| formula | theory | volume of the unit cell (5 atoms) [Å³] |
|---|---|---|
| cubic perovskite RbUO₃ | r2SCAN+U | 81.55 |